DFT results

| Crystal | Space group | Theory | Remark | Formation energy [eV per atom] |
|---|---|---|---|---|
| InPO4 | Pnma, #62 | r²SCAN | - | -2.2 |
| MgCd2SSe2 | P3m1, #156 | r²SCAN | doubtful: it includes the strain energy of another functional's geometry | -0.9 |
| SrCaCuGe2Si | Fmmm, #69 | r²SCAN | - | -0.6 |
| Mg3Pd4Hg2 | P-3m1, #164 | MACE-MPA-0 (machine-learned potential) | - | -0.5 |
| Ti3Te | Cmcm, #63 | OFR2 | - | -0.3 |
| BaCuSn | P-6m2, #187 | WC | - | -0.4 |
| Zr3Pd4P3 | Pnma | r²SCAN | - | -1.1 |
| K2ZrI4Br2 | I4/m, #87 | TM | - | -1.6 |